When the tetragonal TaCo2Ni (100) surface (space group I-4m2) (3.6 Å slab) is calculated with PBEsol+DMFT, the γ_el is 28.220 mJ/(mol K²).
We ran PBEsol+DMFT on tetragonal CaRhN (space group P4_2/mmc) and found that its γ_el is 4.005 mJ/(mol K²).
When trigonal Rh3NiGa2 (space group P-3m1) is calculated with PBEsol+DMFT, the γ_el is 25.650 mJ/(mol K²).
We ran PBEsol+DMFT on cubic VNbFe4 (space group F-43m) and found that its γ_el is 56.712 mJ/(mol K²).